formula; symmetry; system; theory; result
Sc(CN2)F; #127; -; HSE06; static k value 10.2
Mg2ZnO3; I4/mmm; -; PBE; CBM effective mass 0.29 m0
ZnIn2Br4; #4; -; r²SCAN+rVV10; total magnetic moment per atom 0.00 μ_B/atom
PbBiO2Cl; #107; -; r2SCAN; total magnetic moment per atom 0.00 μ_B/atom
WSiC2; #156; -; r²SCAN+SOC; "density of states N(E) averaged over approximately EF ± 0.2 eV 0.247 states/eV per atom; average electron speed at the Fermi level 4.909 10⁵ m/s"
wurtzite GaN; P63mc; -3% biaxial strain in the (0001) plane, other dimensions held; Tersoff (force field); "elastic strain energy 34.39 meV atom⁻¹; direction-averaged in-plane stress σip (positive for tension) -17.21 GPa"
ordered SnTe0.5Se0.5; #40; -; r²SCAN+rVV10; average volume per atom 30.2 A^3/atom
KBrO3; R3m; -; r²SCAN+rVV10; "pressure coefficient of the mean refractive index 31.27 10⁻³ per GPa; maximum stress-optic coefficient 16.5 per TPa; largest longitudinal-mode acousto-optic figure of merit 39.76 10⁻¹⁵ s³/kg; highest value of the Brillouin figure n⁷p²/(ρv) 653.1 10⁻⁹ m² s/kg"
HfIr; #123; -; r2SCAN; "D_calc 17.83 g/cc; decomposition energy ΔEd (compound minus competing phases) 97 meV atom⁻¹; cohesive energy (E_coh) 7.70 eV per atom; DOS(EF) 0.74 per eV per atom"
CaCu2SiSe4; #23; -; r²SCAN, averaged at 300 K; average effective mass of holes 0.366 m0
CuAl2SbSe2; #36; -; r2SCAN; "highest hole effective mass in any crystal direction 3.00 m0; energy separation between the highest and second-highest valence bands at the VBM k-point 0.43 eV; smallest vertical gap to the next band up among states near the conduction band edge 0.14 eV; closest approach in energy of the top valence band to the next lower band around the VBM 0.29 eV; max(⟨me*⟩, ⟨mh*⟩) 0.38 m0"
Ti2SiAsTe2; #115; -; rev-vdW-DF2; average volume per atom 20.8 A^3/atom